r2SCAN meta-GGA predicts that Sc3MgIn4 (I4/mmm) has an avg. Bader charge (Sc) of 1.27 e, an avg. Bader charge (Mg) of 1.45 e and an avg. Bader charge (In) of -1.32 e.
r2SCAN meta-GGA predicts that Ca3(PO4)2 (tricalcium phosphate) (Amm2) has an avg. Bader charge (Ca) of 1.64 e, an avg. Bader charge (P) of 3.86 e and an avg. Bader charge (O) of -1.58 e.
r2SCAN meta-GGA predicts that NbO6RbTe (Imma) has an avg. Bader charge (Rb) of 0.92 e, an avg. Bader charge (Nb) of 2.94 e, an avg. Bader charge (Te) of 3.53 e and an avg. Bader charge (O) of -1.23 e.
r2SCAN+rVV10 gives RbYbS2 (R-3m) an avg. Bader charge (Rb) of 0.80 e, an avg. Bader charge (Yb) of 1.88 e and an avg. Bader charge (S) of -1.34 e.
r2SCAN+U predicts that Sr8CaCu4Re3O24 (Pm-3m) has an avg. Bader charge (Sr) of 1.65 e, an avg. Bader charge (Ca) of 1.56 e, an avg. Bader charge (Cu) of 1.28 e, an avg. Bader charge (Re) of 3.13 e and an avg. Bader charge (O) of -1.22 e.
r2SCAN meta-GGA gives B5Ru3Sr2 (C2) an avg. Bader charge (Sr) of 1.36 e, an avg. Bader charge (Ru) of -0.32 e and an avg. Bader charge (B) of -0.35 e.
r2SCAN meta-GGA predicts that ErFe2Ge2 (I4/mmm) has an avg. Bader charge (Er) of 1.61 e, an avg. Bader charge (Fe) of 0.17 e and an avg. Bader charge (Ge) of -0.98 e.
r2SCAN+rVV10 gives Y8PTe4S3 (R-3m) an avg. Bader charge (Y) of 1.68 e, an avg. Bader charge (P) of -2.25 e, an avg. Bader charge (Te) of -1.43 e and an avg. Bader charge (S) of -1.82 e.
r2SCAN meta-GGA gives YScNiCu (Amm2) an avg. Bader charge (Y) of 1.49 e, an avg. Bader charge (Sc) of 1.46 e, an avg. Bader charge (Ni) of -1.53 e and an avg. Bader charge (Cu) of -1.42 e.
r2SCAN+U predicts that CaFeInO4 (Cmcm) has an avg. Bader charge (Ca) of 1.61 e, an avg. Bader charge (Fe) of 1.79 e, an avg. Bader charge (In) of 1.84 e and an avg. Bader charge (O) of -1.31 e.
r2SCAN meta-GGA predicts that Hf5Ru6Zn (Immm) has an avg. Bader charge (Hf) of 1.57 e, an avg. Bader charge (Ru) of -1.34 e and an avg. Bader charge (Zn) of 0.19 e.
r2SCAN+rVV10 gives La2Se9U2 (Pmma) an avg. Bader charge (La) of 1.85 e, an avg. Bader charge (U) of 1.97 e and an avg. Bader charge (Se) of -0.85 e.